Na9Li3Fe6(PO4)8 [R3] was studied in HSE06, on the structure from r2SCAN+U, of the electrons alone, at long wavelengths, where its optical index n equals 1.580 and its Δn equals 0.001. periclase (magnesia) was studied in revPBE (remark: of the electrons alone, at long wavelengths), where its optical index n equals 1.80 and its Δn equals 0.000. Experiment gives it a refractive index of 1.71 (at 2000 nm). chalcopyrite copper gallium disulfide [I-42d] was studied in BLYP (remark: of the electrons alone, at long wavelengths), where its optical index n equals 3.12 and its Δn equals 0.0364. When CuGaS2 (I-42d) is measured, the refractive index is 2.67 (chalcopyrite) and the size of the birefringence is 0.0057 (ne < no). Within r2SCAN0, orthorhombic lanthanum gallium oxide [Pnma] (remark: of the electrons alone, at long wavelengths) is found to have an optical index n of 2.04 and a Δn of 0.0326. Ga2BaGe2O8 [P21/c] was studied in RPBE (remark: of the electrons alone, at long wavelengths), where its optical index n equals 1.74 and its Δn equals 0.0290.